With r²SCAN, we obtain for Mn4Fe8NiPt (space group C2) (remark: doubtful: the result may owe much to the strain of another method's geometry; another spin order may be lower) a net magnetic moment of 35.69 μB per formula unit.
Calculations on Ti2Co3Ni2Al3 (space group P4mm) with r²SCAN (remark: another spin order may be lower) yield a net magnetic moment of 2.99 μB per formula unit.